r²SCAN run on triclinic Sn2InAg2 (space group P-1) finished: plasma energy = 5.05 eV, √⟨v_F²⟩ = 8.76 ×10⁵ m/s, ρ0λ product = 18.3 ×10⁻¹⁶ Ω m², smallest intraband plasma frequency = 4.43 eV, highest plasma frequency ωp in any direction = 5.75 eV, electrical resistivity times electron mean free path (ρ·λ) for transport along the best axis = 14.6 ×10⁻¹⁶ Ω m²
r²SCAN run on HfZrNi (space group Ima2) finished: plasma energy = 2.40 eV, √⟨v_F²⟩ = 2.13 ×10⁵ m/s, ρ0λ product = 20.1 ×10⁻¹⁶ Ω m², smallest intraband plasma frequency = 2.31 eV, highest plasma frequency ωp in any direction = 2.54 eV, electrical resistivity times electron mean free path (ρ·λ) for transport along the best axis = 18.4 ×10⁻¹⁶ Ω m²
r²SCAN run on Ce2Mg17Ru4 (space group I-42m) finished: plasma energy = 2.36 eV, √⟨v_F²⟩ = 3.13 ×10⁵ m/s, ρ0λ product = 31.0 ×10⁻¹⁶ Ω m², smallest intraband plasma frequency = 2.07 eV, highest plasma frequency ωp in any direction = 2.49 eV, electrical resistivity times electron mean free path (ρ·λ) for transport along the best axis = 28.8 ×10⁻¹⁶ Ω m²
r²SCAN run on BaPd3As2 (space group C2/m) finished: plasma energy = 2.91 eV, √⟨v_F²⟩ = 3.71 ×10⁵ m/s, ρ0λ product = 22.7 ×10⁻¹⁶ Ω m², smallest intraband plasma frequency = 2.26 eV, highest plasma frequency ωp in any direction = 3.68 eV, electrical resistivity times electron mean free path (ρ·λ) for transport along the best axis = 15.2 ×10⁻¹⁶ Ω m²
r²SCAN run on MoMnIr6 (space group P4/mmm) finished: plasma energy = 5.25 eV, √⟨v_F²⟩ = 5.02 ×10⁵ m/s, ρ0λ product = 10.0 ×10⁻¹⁶ Ω m², smallest intraband plasma frequency = 4.57 eV, highest plasma frequency ωp in any direction = 5.56 eV, electrical resistivity times electron mean free path (ρ·λ) for transport along the best axis = 9.07 ×10⁻¹⁶ Ω m²
r²SCAN run on tetragonal Pd2LaO4 (space group I41/a) finished: plasma energy = 1.98 eV, √⟨v_F²⟩ = 1.83 ×10⁵ m/s, ρ0λ product = 27.9 ×10⁻¹⁶ Ω m², smallest intraband plasma frequency = 0.65 eV, highest plasma frequency ωp in any direction = 2.38 eV, electrical resistivity times electron mean free path (ρ·λ) for transport along the best axis = 19.8 ×10⁻¹⁶ Ω m²
r²SCAN run on monoclinic Nb4Ta2C3S3 (space group C2/c) finished: plasma energy = 4.22 eV, √⟨v_F²⟩ = 4.52 ×10⁵ m/s, ρ0λ product = 13.5 ×10⁻¹⁶ Ω m², smallest intraband plasma frequency = 2.25 eV, highest plasma frequency ωp in any direction = 4.97 eV, electrical resistivity times electron mean free path (ρ·λ) for transport along the best axis = 9.98 ×10⁻¹⁶ Ω m²
r²SCAN run on monoclinic In2Zn2Ag (space group C2/c) finished: plasma energy = 7.05 eV, √⟨v_F²⟩ = 10.5 ×10⁵ m/s, ρ0λ product = 11.0 ×10⁻¹⁶ Ω m², smallest intraband plasma frequency = 6.29 eV, highest plasma frequency ωp in any direction = 7.63 eV, electrical resistivity times electron mean free path (ρ·λ) for transport along the best axis = 9.53 ×10⁻¹⁶ Ω m²
r²SCAN run on tetragonal RuNi2Nb (space group P4/mmm) finished: plasma energy = 4.15 eV, √⟨v_F²⟩ = 3.58 ×10⁵ m/s, ρ0λ product = 12.9 ×10⁻¹⁶ Ω m², smallest intraband plasma frequency = 3.66 eV, highest plasma frequency ωp in any direction = 4.99 eV, electrical resistivity times electron mean free path (ρ·λ) for transport along the best axis = 8.38 ×10⁻¹⁶ Ω m²
r²SCAN run on tetragonal PtYLiGe2 (space group I-4m2) finished: plasma energy = 4.43 eV, √⟨v_F²⟩ = 6.79 ×10⁵ m/s, ρ0λ product = 17.7 ×10⁻¹⁶ Ω m², smallest intraband plasma frequency = 4.36 eV, highest plasma frequency ωp in any direction = 4.55 eV, electrical resistivity times electron mean free path (ρ·λ) for transport along the best axis = 15.4 ×10⁻¹⁶ Ω m²
r²SCAN run on hexagonal In3IrNi2Y3 (space group P-62m) finished: plasma energy = 3.67 eV, √⟨v_F²⟩ = 3.53 ×10⁵ m/s, ρ0λ product = 14.7 ×10⁻¹⁶ Ω m², smallest intraband plasma frequency = 3.47 eV, highest plasma frequency ωp in any direction = 4.05 eV, electrical resistivity times electron mean free path (ρ·λ) for transport along the best axis = 11.0 ×10⁻¹⁶ Ω m²
r²SCAN run on trigonal Zr2C (space group P-3m1) finished: plasma energy = 2.80 eV, √⟨v_F²⟩ = 3.31 ×10⁵ m/s, ρ0λ product = 22.7 ×10⁻¹⁶ Ω m², smallest intraband plasma frequency = 1.96 eV, highest plasma frequency ωp in any direction = 3.14 eV, electrical resistivity times electron mean free path (ρ·λ) for transport along the best axis = 19.8 ×10⁻¹⁶ Ω m²
r²SCAN run on tetragonal SnPt3La (space group I4mm) finished: plasma energy = 3.79 eV, √⟨v_F²⟩ = 4.99 ×10⁵ m/s, ρ0λ product = 17.6 ×10⁻¹⁶ Ω m², smallest intraband plasma frequency = 3.71 eV, highest plasma frequency ωp in any direction = 3.95 eV, electrical resistivity times electron mean free path (ρ·λ) for transport along the best axis = 16.9 ×10⁻¹⁶ Ω m²
r²SCAN run on tetragonal PtCaSrBa2 (space group P4/mmm) finished: plasma energy = 2.76 eV, √⟨v_F²⟩ = 4.64 ×10⁵ m/s, ρ0λ product = 30.9 ×10⁻¹⁶ Ω m², smallest intraband plasma frequency = 2.75 eV, highest plasma frequency ωp in any direction = 2.78 eV, electrical resistivity times electron mean free path (ρ·λ) for transport along the best axis = 30.6 ×10⁻¹⁶ Ω m²
r²SCAN run on tetragonal Rh4La2CaSb3 (space group P-4m2) finished: plasma energy = 2.68 eV, √⟨v_F²⟩ = 3.52 ×10⁵ m/s, ρ0λ product = 25.4 ×10⁻¹⁶ Ω m², smallest intraband plasma frequency = 2.29 eV, highest plasma frequency ωp in any direction = 2.85 eV, electrical resistivity times electron mean free path (ρ·λ) for transport along the best axis = 21.9 ×10⁻¹⁶ Ω m²
r2SCAN+U run on EuCo3O6 (space group C2/m) finished: plasma energy = 0.32 eV, √⟨v_F²⟩ = 0.56 ×10⁵ m/s, ρ0λ product = 320 ×10⁻¹⁶ Ω m², smallest intraband plasma frequency = 0.25 eV, highest plasma frequency ωp in any direction = 0.37 eV, electrical resistivity times electron mean free path (ρ·λ) for transport along the best axis = 222 ×10⁻¹⁶ Ω m²